First-principles data

Crystal  Symmetry  Case  Theory  Thermoelectric power at 300 K and a carrier density of 1e+18 cm⁻³ [μV/K]  Thermoelectric power at 300 K and a carrier density of 1e+19 cm⁻³ [μV/K]  Thermoelectric power at 300 K and a carrier density of 1e+20 cm⁻³ [μV/K]  Thermoelectric power at 300 K and a carrier density of 1e+21 cm⁻³ [μV/K]
hafnium dioxide  Pbca  electrons as charge carriers  r2SCAN+SOC  -553  -356  -172  -64